Calculated properties

With HSE06, we obtain for PuCl2 [P-3m1] a calculated bandgap Eg for a single spin orientation of 5.81 eV.